{"formula": "Co2Sc7Te2", "sg": "Imm2, No. 44", "case": "(0 3 1) slab", "xc": "DFT-r2SCAN", "specific surface energy [J/m^2]": 0.98}